Formula	Symmetry	Case	Functional	Remark	Result	observed
monoclinic K4Pt2Se3S	C2, no. 5	-	DFT-HSE06	-	calculated band-gap energy 2.05 eV	-
rhombohedral AuInO2	R-3m, no. 166	absolute temperature 300 K	DFT-r2SCAN	-	κL ∥ a (within one 100 nm grain) 11 W/m·K; b-axis κph within one 100 nm crystallite 11 W/m·K; c-axis lattice thermal conductivity of a single 100 nm grain 17 W/m·K	-
cubic PrMg	Pm-3m, no. 221	-	DFT-r2SCAN	-	relative increase in electrical resistivity with temperature at 300 K 0.35 % per K; resistivity ρ at T = 77 K 12 μΩ-cm; 300 K resistivity of a 8 nm line along the most conductive of the three axes 68 μΩ-cm; current-weighted MFP at 300 K 3.1 nm; Drude scattering time τ at 300 K 6.9 fs; electronic part of the thermal conductivity at 300 K derived from the electrical resistivity via the W–F law 13 W/m·K	-
K2Mn7Fe4O20(OH)2	P-1	-	r2SCAN+U	the magnetic order is undecided	maximum local magnetic moment 3.96 Bohr magnetons; magnetization 0.03 T; energy advantage of parallel spin alignment over the best alternative arrangement -33 meV per magnetic atom	-
triclinic RbMn(CO3)2	P-1, no. 2	-	r2SCAN+U shifted to the HSE06 gap	-	long-wavelength limit of the optical refractive index n∞ 1.75; high-frequency relative permittivity 3.06; n at 589 nm 1.81; zero-frequency electronic birefringence Δn(0) 0.355; optical birefringence at 589 nm 0.431; reciprocal dispersive power 14	-
CaMgSi	P-62m	-	DFT-r2SCAN	-	minimum Mg–Si interatomic distance 2.77 Å; minimum Ca–Si interatomic distance 3.08 Å	-
orthorhombic Ni14RhAu	Amm2, no. 38	-	DFT-r2SCAN	-	magnetic moment on the rhodium atom 0.65 Bohr magnetons; magnetic moment on the gold atom 0.11 Bohr magnetons	-
zirconium disulfide monolayer in contact with titanium disulfide	-	-	r2SCAN+rVV10 with HSE06 band edges	this method failed a lab check: a barrier's change between two contacts, against spectra	Schottky barrier to the conduction band 0.863 eV; Schottky barrier to the valence band 1.12 eV	-
trigonal Ti3VS6Se2	P3m1, no. 156	-	rVV10	-	DOS near EF (about ±0.4 eV) 0.513 states/eV per atom; spin polarization near EF -7.47 %; largest local spin magnetic moment μ_spin 0.890 Bohr magnetons	-
SrLa5Te6	C2/m	-	r2SCAN+rVV10	-	Sr 4d PDOS at EF (states/eV/Sr atom) 0.32; La 5d PDOS at EF (states/eV/La atom) 0.95; La 4f PDOS at EF (states/eV/La atom) 0.21; Te 5s PDOS at EF (states/eV/Te atom) 0.004; Te 5p PDOS at EF (states/eV/Te atom) 0.064	-
orthorhombic LaIrO3	Pnma, no. 62	-	DFT-HSE06	-	formation energy -2.13 eV/atom	-
orthorhombic WRh3	Pmmn, no. 59	-	DFT-r2SCAN	-	Drude plasma frequency 3.97 eV; rms Fermi velocity ⟨v_F²⟩^(1/2) 3.11 ×10⁵ m/s; resistivity–mean free path product (ρλ) 10.8 ×10⁻¹⁶ Ω m²; minimum plasma frequency 3.76 eV; Drude plasma energy (maximum over directions) 4.25 eV; resistivity × MFP along the best axis 9.94 ×10⁻¹⁶ Ω m²	-
orthorhombic TiRhAs	Pnma, no. 62	-	DFT-r2SCAN	-	C44 74.0 GPa; C55 94.1 GPa; C66 96.6 GPa	-
monoclinic zirconium dioxide	-	Ga–Si defect pair (Ga_{Zr}–Si_{Zr})	PBE0	a level of Ga_Zr–Si_Zr may be missing	(0/-) thermodynamic transition level above the valence band edge 1.41 eV	-
orthorhombic CaLaPtCu	Amm2, no. 38	-	DFT-r2SCAN	-	Vzz(Ca) -0.61 ×10²¹ V/m²; asymmetry parameter η of the Ca EFG tensor 0.58; magnitude of the Ca quadrupole coupling constant 0.600 MHz; highest Ca NQR frequency 0.124 MHz; Vzz(La) 6.10 ×10²¹ V/m²; asymmetry parameter η of the La EFG tensor 0.96	-
tetragonal La2MgNi2	P4/mbm, no. 127	-	DFT-r2SCAN	-	formation energy -0.25 eV/atom	-
orthorhombic YCuSnS3	Ama2, no. 40	-	DFT-r2SCAN	-	low-frequency dielectric constant 19.9	-
trigonal La3Y2LuO9	P3m1, no. 156	-	SG4	-	electron band mass 2.07 mₑ	-
hexagonal Ti2NiP2	P63/mmc, no. 194	-	DFT-r2SCAN	-	minimum Ni–P interatomic distance 2.11 Å; minimum Ti–P interatomic distance 2.47 Å	-
rhombohedral Fe3Ni	R-3m, no. 166	-	DFT-r2SCAN	metallic, and in good metals electrons carry most of the heat	B/G 2.17; longitudinal sound velocity 6.11 km/s; sound velocity vT (shear mode) 3.27 km/s; average sound velocity 3.65 km/s; T_Debye 481 K; κ_min 1.4 W/m·K	-
triclinic tantalum trisulfide	P-1, no. 2	-	r2SCAN+rVV10	-	ρ_calc 6.06 g/cm³; signed distance to the hull of all other phases (positive above) 75 meV atom⁻¹; E_coh 5.28 eV/atom	TaS3 (phase not stated): density 5.959 g/cm³ (x-ray)
orthorhombic Sr3Pd2Cu2Ge4	Immm, no. 71	-	DFT-r2SCAN	-	shear modulus 33.8 GPa; Young's modulus (Y) 87.5 GPa; Poisson's ratio ν 0.29; ρ_calc 6.25 g/cm³; bulk modulus −V(∂P/∂V) 69.2 GPa; universal anisotropy index A^U 0.15	-
tetragonal Sr2MnSnO6	I4/m, no. 87	-1.2% equibiaxial strain in (001)	PBEsol+DMFT	-	max. long-lived d moment (PM state) 2.962 Bohr magnetons; instantaneous d-shell moment (maximum over sites) 3.161 Bohr magnetons	-
wurtzite ZnO	P63mc	Li on Zn's site next to N on O's site	PBE0	the host may rearrange around Li_Zn–N_O(+2)	(2+/-) thermodynamic transition level above the valence band edge 1.52 eV	-
rhombohedral MnIn2GeO6	R3, no. 146	-	r2SCAN + spin-orbit coupling	-	magnetic anisotropy constant K 0.022 MJ/m³; E_MCA 0.016 meV per magnetic atom	-
monoclinic Co4B3	C2/c, no. 15	-	DFT-r2SCAN	-	magnetic moment 0.00 μB/atom	-
orthorhombic Ta2MnB2	Immm, no. 71	-	DFT-r2SCAN	-	Ta 5d PDOS at EF (states/eV/Ta atom) 0.46; Mn 3d PDOS at EF (states/eV/Mn atom) 1.05; B 2p PDOS at EF (states/eV/B atom) 0.093	-
melt-quenched amorphous C46Si35B11H8 (ρ = 2.698 g/cm³)	-	-	r2SCAN+rVV10	a learned potential made the glass	hydrostatic pressure -4.0 GPa	-
tetragonal KNaSmTaO5	P4/nmm, no. 129	Ti on the Ta site, growth conditions most conducive to defect formation	r2SCAN with HSE06 band edges	-	formation energy for EF in the middle of the band gap -0.27 eV	-
orthorhombic Y4SnCSb	Cmcm, no. 63	-	DFT-r2SCAN	-	V/N 25.9 A^3/atom	-
Sc2C	P-3m1	at 300 K	DFT-r2SCAN	-	median speed of heat-carrying phonons along the highest-κ direction 3.5 km/s; median phonon scattering time for heat-carrying modes in the direction of best heat conduction 12 ps	-
tetragonal La2NiAuN	P4/mmm, no. 123	-	DFT-r2SCAN	-	absorptive part of the interband relative permittivity at 0.5 eV 39; absorptive part of the interband relative permittivity at 0.75 eV 23; absorptive part of the interband relative permittivity at 1 eV 20; absorptive part of the interband relative permittivity at 1.25 eV 17; absorptive part of the interband relative permittivity at 1.5 eV 13; absorptive part of the interband relative permittivity at 2 eV 15	-